Simulation summary

Q: What does LDA give for YNi2Zn2 in I4/mmm?
A: The cell volume per atom is 14.8 Å³ per atom.